Calculated properties

formula  space group  system  method  remark  result
Al2MgSe4  I-42m  +3% (001) biaxial strain  TM  -  volume per atom 25.2 Å^3/atom
amorphous Sb29Ge10Se61  -  -  r²SCAN+rVV10  a learned potential made the glass  ρ 4.924 g/cm3; Young's modulus of elasticity 18.603 GPa; mean coordination 2.617; average bond distance 2.570 Å; formation energy E_f -0.198 eV/atom
In4IrLa  Cmcm  -  r2SCAN meta-GGA  -  width of the photon-energy range with hyperbolic dispersion 0.00 eV; average interband ε₂ between 800 and 2500 nm 40
β-AlNi  -  isolated S solute atom  r2SCAN meta-GGA  it replaces Al; with a chemical potential of -1.14 eV for the replaced atom  enthalpy of dissolution of the solute from its elemental form 1.52 eV
Pd6ZnZr  P4/mmm  -  DFT (PBEsol)  -  electronic density of states near the Fermi level (within about 0.4 eV) 0.651 states/eV per atom
BaMoN3  C2/m  -  r2SCAN meta-GGA  -  hole mass 13° off [10−1] 1.6 mₑ; mh* (∥ b) 2.0 mₑ; hole mass 27° off [101] 3.0 mₑ
AgPdSb4  P2_1/c  -  r2SCAN meta-GGA  -  Fermi-level density of states 0.49 per eV per atom
Bi2HgSn2  C2/m  -  r²SCAN+rVV10  -  second-order elastic constant C46 -1.5 GPa
GdOSn  P4/nmm  (101)-oriented surface, Sn-terminated, with O beneath  r2SCAN meta-GGA  -  work function φ 3.90 eV
NbNi4Ge2  P42/mnm  -  r2SCAN meta-GGA  -  niobium 4d density of states at the Fermi energy per eV per niobium atom 1.48; nickel 3d density of states at the Fermi energy per eV per nickel atom 0.78; germanium 4s density of states at the Fermi energy per eV per germanium atom 0.032; germanium 4p density of states at the Fermi energy per eV per germanium atom 0.25
Bi2InMgO6  R3  -  r2SCAN meta-GGA  -  magnetic moment per atom 0.10 μB/atom
AgMnO3  Im-3  -  r²SCAN+U  -  ε2^inter(0.5 eV) 8.4; ε2^inter(0.75 eV) 15; ε2^inter(1 eV) 8.5; ε2^inter(1.25 eV) 7.6; ε2^inter(1.5 eV) 5.4; ε2^inter(2 eV) 5.5